DFT results

Pt2S4Sr (P2_1/m, No. 11) / r2SCAN / E above hull 80 meV per atom / cohesive energy Ec 4.54 eV per atom / ρ_calc 6.67 g/cc / formation energy E_f calculated with spin–orbit coupling (SOC) -0.954 eV per atom
CaNiTi2O6 (C2/c) / r²SCAN+U / E above hull 63 meV per atom / ρ_calc 4.01 g/cc